First-principles data

Boltzmann equation in the hybrid HSE06 gives MnV2F6 (C2/m) (temperature: 300) a mean width of the phonons, as a share of their frequency, at 300 K by the Boltzmann equation in HSE06 of 1.81 % and a share of the lattice thermal conductivity that is tunnelling between modes at 300 K by the Boltzmann equation in HSE06 of 3.43 %.